First-principles data

r2SCAN run on Ba3(BO3)As in P6_3/mmc, hole self-trapping (remark: no self-trapped carrier was found) finished: trapping energy = 0.00 eV
r2SCAN+rVV10 run on rhombohedral molybdenum(IV) sulfide, hole self-trapping (remark: no self-trapped carrier was found) finished: trapping energy = 0.00 eV
r2SCAN run on triclinic CaSi2O5, hole self-trapping finished: trapping energy = 0.84 eV, level above valence band = 2.28 eV, distortion energy = 1.44 eV, hopping barrier = 0.49 eV
r2SCAN run on SrBiO2Br in Cmcm, electron trapped by its own lattice distortion finished: trapping energy = 0.17 eV, level below conduction band = 1.36 eV, distortion energy = 1.19 eV, hopping barrier = 0.17 eV